Computed values

BMnO3 in #15 by r²SCAN => mass density 4.17 g/cm^3, cohesive energy (E_coh) 5.91 eV/atom